Computed values

Formula & Space group & Theory & Remark & Barrier to splitting gaseous H2O in r2SCAN [eV] \\
\hline
HgTi3N2(0001) surface & P63/mmc, No. 194 & r²SCAN & on (0001), with the saddle 0.20 eV below the gas & 0.00 \\
ordered Hf2.5Zr1.5N(021) surface & Ibam, No. 72 & r²SCAN & on (021), with the saddle 0.84 eV below the gas & 0.00 \\